Simulation summary

Task: estimate the TM result for Mo2 S4 Se1 Te3 V2 (space group Pm) (remark: doubtful: it includes the strain energy of another functional's geometry).
Answer: mixing energy relative to VMoS2Te2 and VMoS2Se2 in the R3m structure 3.336 meV atom⁻¹